First-principles data

scandium zirconium phosphide ScZrP2 (space group P4/mmm), (110) surface, 10.5 Å film by HSE12s (remark: doubtful: it includes the strain energy of another functional's geometry) => surface energy 0.79 J/m2
lanthanum palladium silicide LaPdSi3 (space group I4mm), (110) surface by DFT-r2SCAN => surface energy 1.12 J/m2